Simulation summary

formula  symmetry  theory  remark  formation energy [eV/atom]  measured
La3Rh4As4  Pmmm  r2SCAN meta-GGA  -  -1.19  -
calcium ferrite-type CaAl$_2$O$_4$  -  HSE06 hybrid DFT  -  -3.12  CaAl2O4 (P21/c): formation enthalpy = -2326.3 kJ/mol (298.15 K)
Sc$_4$SnCN$_2$  P3m1  r2SCAN meta-GGA  -  -1.40  -
ordered NiSn$_{0.2}$Si$_{0.8}$  Cmc2$_1$  r2SCAN meta-GGA  -  -0.35  -
Bi$_2$NbSbO$_8$  C2  r²SCAN+rVV10  -  -1.92  -
LiFe$_2$SbO$_6$  Pmn2$_1$  r²SCAN+U  -  -1.81  -
γ-GeSe  P63mc  rev-vdW-DF2  -  -0.23  GeSe (Pnma): formation enthalpy = -50.3 kJ/mol, or -0.26066 eV/atom (298.15 K)
La$_4$AgHgCu$_2$Sb$_8$  I$\bar{4}$2m  DFT-LDA  doubtful: it includes the strain energy of another functional's geometry  -0.70  -
KMo$_3$S$_6$  P$\bar{6}$2m  r²SCAN+rVV10  -  -1.00  -
NaSr$_3$BiO$_6$  R$\bar{3}$c  r2SCAN meta-GGA  -  -2.33  -
Na$_2$TiSi$_2$O$_7$·2H$_2$O  C2  r2SCAN meta-GGA  -  -2.27  -
KHgP  P6$_3$/mmc  r2SCAN meta-GGA  -  -0.39  -
PtP2O7  P21/c  r2SCAN meta-GGA  -  -1.77  -
NiOs2Ir2  I4/mmm  r2SCAN meta-GGA  -  0.06  -
CdSiAs$_2$  P$\bar{4}$2c  HSE06 hybrid DFT  -  -0.13  CdSiAs2 (I-42d): formation enthalpy = -74.5 kJ/mol, or -0.193 eV/atom
AlNiBN  P4/nmm  DFT (PBE)  -  -0.33  -
CsCdP  Cmcm  r²SCAN+rVV10  -  -0.34  -
YInN$_2$  P$\bar{4}$m2  DFT (PBEsol)  -  -0.77  -
K$_4$ZnAsP  R3m  PET-OMAD-S (machine-learned potential)  -  -0.40  -
LiRh$_6$P$_4$  P$\bar{6}$m2  r2SCAN meta-GGA  -  -0.82  -
Tl2BaCr2O8  R-3m  r2SCAN meta-GGA  -  -2.03  -
Na2FePtO4(OH)  C2/m  r²SCAN+U  -  -1.42  -
VMnSi4  P4/mmm  r2SCAN meta-GGA  -  -0.31  -
Ba$_2$HfTiO$_6$  Amm2  r2SCAN meta-GGA  -  -3.53  -